1. Zn4Pt4La3 (#71): DFT-r2SCAN volume of the conventional unit cell (Z = 2) 449.2 Å³
2. KTaO3 (potassium metatantalate) (#148): DFT-PBEsol volume of the conventional unit cell (hexagonal axes, Z = 6) 452.2 Å³, volume per atom 15.07 Å³
3. W8SnSr15O40 (#1): r2SCANh volume of the conventional unit cell (64 atoms) 886.4 Å³, volume per atom 13.85 Å³
4. Al2TiLuO6 (#123): MACE-MPA-0 (machine-learned potential) volume of the conventional unit cell (Z = 1) 97.46 Å³
5. SnZrS4 (#156): PBE+D3(BJ) volume of the conventional unit cell (Z = 1) 133.5 Å³
6. ZnCaRbF6 (#74): DFT-r2SCAN volume of the conventional unit cell (36 atoms) 547.9 Å³, volume per atom 15.22 Å³
7. B2 RuAl (Pm-3m): DFT-PBEsol volume of the conventional unit cell (Z = 1) 26.45 Å³
8. Hf2ZnMgO6 (#146): DFT-PBE volume of the conventional unit cell (hexagonal axes, 30 atoms) 354.6 Å³
9. β-beryllium monoxide: Tersoff (force field) volume of the conventional unit cell (Z = 4) 63.47 Å³
10. Ni2CoIrSi4 (#6): BLYP volume of the conventional unit cell 108.2 Å³, number of atoms in the cell 8
11. monoclinic zirconium(IV) oxide (#14): PET-OMat-S (machine-learned potential) volume of the conventional unit cell 144.4 Å³, number of formula units Z 4
12. AuCuZr2 (#51): DFT-r2SCAN volume of the conventional unit cell (8 atoms) 150.2 Å³
13. ThY15O24 (#148): DFT-r2SCAN volume of the conventional unit cell (hexagonal axes) 1814 Å³, number of atoms in the cell 120
14. Bi2Te3 (R-3m): PET-OMat-S+D3(BJ) (machine-learned potential) volume of the conventional unit cell (hexagonal axes, Z = 3) 507.7 Å³
15. Pt2SSe3 (P3m1): DFT (LDA) volume of the conventional unit cell 221.6 Å³, number of atoms in the cell 12, volume per atom 18.47 Å³
16. AuK4RbSb2 (#166): DFT-PBEsol volume of the conventional unit cell (hexagonal axes, Z = 3) 873.6 Å³
17. SnZrMg4O8 (#10): MACE-MPA-0 (machine-learned potential) volume of the conventional unit cell 164.7 Å³, number of atoms in the cell 14, volume per atom 11.77 Å³
18. Bi2Sb2SeSTe4 (#8): DFT-r2SCAN volume of the conventional unit cell 667.6 Å³, number of formula units Z 2
19. B2 CdAu (#221): DFT-r2SCAN volume of the conventional unit cell 37.66 Å³, number of formula units Z 1, volume per atom 18.83 Å³
20. L21 InPd2Mn: HISS volume of the conventional unit cell 264.7 Å³, number of formula units Z 4
21. Ir2NiCuAl4 (Cmmm): DFT (LDA) volume of the conventional unit cell 200.7 Å³, number of formula units Z 2
22. BaB2PbO6 (#148): MACE-MPA-0 (machine-learned potential) volume of the conventional unit cell (hexagonal axes, Z = 3) 427.6 Å³, volume per atom 14.25 Å³
23. Lu4Ba3O9 (#146): DFT-r2SCAN volume of the conventional unit cell (hexagonal axes) 775.2 Å³, number of atoms in the cell 48
24. Zn7Be5P8 (#115): DFT-r2SCAN volume of the conventional unit cell (80 atoms) 1290 Å³
25. Hf4MoWSi4 (P4/m): PET-OMat-S (machine-learned potential) volume of the conventional unit cell 167.2 Å³, number of atoms in the cell 10, volume per atom 16.72 Å³
26. chalcopyrite LiGaTe2 (I-42d): r2SCAN+rVV10 volume of the conventional unit cell 471.7 Å³, number of atoms in the cell 16
27. Mg3Sb2O8 (R-3m): r2SCAN+rVV10 volume of the conventional unit cell (hexagonal axes) 460.8 Å³, number of atoms in the cell 39
28. GaLuCO (#166): SevenNet-l3i5+D3(BJ) (machine-learned potential) volume of the conventional unit cell (hexagonal axes, Z = 6) 308.3 Å³
29. α-Ti (P63/mmc): TM volume of the conventional unit cell (2 atoms) 34.37 Å³
30. GaSb3SeTe5 (#6): HSE06+D3(BJ) volume of the conventional unit cell (10 atoms) 284.2 Å³, volume per atom 28.42 Å³
31. Mg2Sr3 (#123): AM05 volume of the conventional unit cell 382.0 Å³, number of atoms in the cell 10
32. TcAu7PbSb7F48 (#2): r2SCAN+rVV10 volume of the conventional unit cell 941.4 Å³, number of atoms in the cell 64